Simulation summary

crystal	space group	theory	result
palladium bismuth arsenide Pd₈BiAs₂	P1̄, triclinic	r2SCAN	unit cell volume (11 atoms) 178.4 Å³
lithium beryllium zinc phosphide LiBe₂Zn₂P₃	R3̄m, rhombohedral	r2SCAN	unit cell volume (hexagonal axes) 375.1 Å³; number of formula units Z 3; volume per atom 15.63 Å³
double perovskite barium yttrium tantalate	Fm3̄m, cubic	r²SCAN0	unit cell volume 596.8 Å³; number of formula units Z 4
rock-salt PbSe	Fm-3m	r2SCAN	unit cell volume (Z = 4) 235.8 Å³
ZrRu2N3	P4/mmm	PBEsol	unit cell volume (12 atoms) 124.4 Å³; volume per atom 10.37 Å³
yttrium tantalate	Pmn2₁, orthorhombic	SevenNet-l3i5 (machine-learned potential)	unit cell volume 160.0 Å³; number of atoms in the cell 12
Sc₃Ag₂Zn intermetallic	P4/mmm, tetragonal	LDA	unit cell volume 108.0 Å³; number of atoms in the cell 6
BaZn3Al	I4mm	PBEsol	unit cell volume 215.7 Å³; number of atoms in the cell 10; volume per atom 21.57 Å³
potassium copper oxide K₂CuO₂	Cmmm, orthorhombic	r²SCAN+rVV10	unit cell volume 152.2 Å³; number of atoms in the cell 10
V₅Au intermetallic	Cmmm, orthorhombic	r2SCAN	unit cell volume 165.9 Å³; number of atoms in the cell 12; volume per atom 13.83 Å³
Mg2CdZnTe4	Pmm2	PBEsol	unit cell volume 257.0 Å³; number of atoms in the cell 8
La₅B₂N₆	C2/m, monoclinic	r2SCAN	unit cell volume 405.1 Å³; number of formula units Z 2